Task: estimate the DFT-r2SCAN result for KInB2N2 in P-3m1.
Answer: volume of the conventional unit cell (24 atoms) 521.8 Å³ and volume per atom 21.74 Å³

Q: What does DFT-PBE give for In₂Au₄Rb in No. 140?
A: The conventional cell volume is 694.2 Å³ and the number of atoms in the cell is 28.

Q: What does DFT-r2SCAN give for ordered W₀.₈Mo₀.₂ in No. 87?
A: The volume of the conventional unit cell (10 atoms) is 158.5 Å³ and the volume per atom is 15.85 Å³.

Q: What does optB86b-vdW give for TiNa₂P₂ in No. 72?
A: The unit-cell volume (20 atoms) is 470.2 Å³ and the volume per atom is 23.51 Å³.

Q: What does r2SCAN+rVV10 give for InSr₃O in No. 194?
A: The unit-cell volume (10 atoms) is 286.7 Å³.

Task: estimate the DFT-HSE06 result for beta-cristobalite-type GeO₂ in No. 122.
Answer: unit-cell volume 198.9 Å³ and number of formula units Z 4

Q: What does SG4 give for Zn₇Rh in No. 225?
A: The cell volume (Z = 4) is 435.5 Å³.

Task: estimate the DFT-r2SCAN result for In₃PtPd₂La₃ in No. 189.
Answer: volume of the conventional unit cell 217.4 Å³ and number of formula units Z 1

Task: estimate the rVV10 result for C16H16N2Te4 in P-1.
Answer: cell volume V 466.6 Å³, number of formula units Z 1 and volume per atom 12.28 Å³

Task: estimate the DFT-r2SCAN result for PaRbF₆ in No. 67.
Answer: unit cell volume (32 atoms) 576.0 Å³ and volume per atom 18.00 Å³

Task: estimate the DFT-r2SCAN result for clausthalite (PbSe).
Answer: conventional cell volume (8 atoms) 235.1 Å³

Task: estimate the r2SCAN+U+rVV10 result for W₄PCl₁₁ in No. 1.
Answer: volume of the conventional unit cell (Z = 2) 797.1 Å³ and volume per atom 24.91 Å³

Q: What does r2SCAN+D3(BJ) give for ordered Nb₃Mo₀.₅W₁.₅ in No. 38?
A: The conventional cell volume (20 atoms) is 335.3 Å³.

Q: What does DFT (LDA) give for rock salt SnTe in No. 225?
A: The unit-cell volume is 244.2 Å³ and the number of atoms in the cell is 8.

Task: estimate the r2SCAN+rVV10+SOC result for Au₂CdF₈ in No. 12.
Answer: volume of the unit cell 322.8 Å³ and number of atoms in the cell 22

Task: estimate the DFT-r2SCAN result for Sn₂InAgBa in No. 44.
Answer: unit cell volume 287.7 Å³ and number of formula units Z 2

Q: What does DFT-r2SCAN give for Zn₂ScY₂ in No. 71?
A: The unit-cell volume is 241.6 Å³ and the number of atoms in the cell is 10.

Task: estimate the DFT-r2SCAN result for CaBaOTe in No. 186.
Answer: volume of the unit cell (8 atoms) 248.3 Å³

Task: estimate the MS0 result for InP in Pm-3m.
Answer: unit cell volume 39.88 Å³ and number of atoms in the cell 2

Q: What does HSE06+D3 give for WMo7F48 in Im-3m?
A: The unit cell volume (112 atoms) is 2063 Å³.

Task: estimate the r2SCAN+rVV10 result for Ga₂SbSe₄ in No. 126.
Answer: unit-cell volume 736.1 Å³, number of atoms in the cell 28 and volume per atom 26.29 Å³

Q: What does PET-OMat-S+D3(BJ) (machine-learned potential) give for In₄Te₂SeS in No. 156?
A: The unit cell volume (8 atoms) is 251.9 Å³.

Task: estimate the DFT-r2SCAN result for PdSi₆₄ in No. 166.
Answer: volume of the conventional unit cell (hexagonal axes) 3912 Å³ and number of atoms in the cell 195

Task: estimate the PBE+D3(BJ) result for Mg₂H₂O₃ in No. 164.
Answer: volume of the conventional unit cell (Z = 1) 58.80 Å³ and volume per atom 8.401 Å³

Q: What does DFT-HSE06 give for Ge₃Si in No. 122?
A: The volume of the conventional unit cell is 354.3 Å³ and the number of formula units Z is 4.

Task: estimate the DFT-PBE result for ZnCo₃ in No. 194.
Answer: cell volume 92.32 Å³ and number of formula units Z 2

Task: estimate the r2SCAN+rVV10 result for SnPdTh in No. 216.
Answer: unit cell volume (Z = 4) 307.9 Å³ and volume per atom 25.66 Å³

Task: estimate the rev-vdW-DF2 result for IrCsAs₂Se₆ in No. 12.
Answer: unit-cell volume (20 atoms) 636.4 Å³

Q: What does r2SCAN+rVV10 give for wurtzite ZnPo?
A: The volume of the unit cell is 124.3 Å³, the number of atoms in the cell is 4 and the volume per atom is 31.07 Å³.

Task: estimate the r2SCAN+rVV10 result for CaKP in No. 129.
Answer: volume of the conventional unit cell (Z = 2) 185.0 Å³

Task: estimate the rVV10 result for orthorhombic perovskite ScTbO₃.
Answer: volume of the unit cell (20 atoms) 253.6 Å³

Task: estimate the EAM (force field) result for Au₄Pt in No. 87.
Answer: unit cell volume 173.9 Å³ and number of formula units Z 2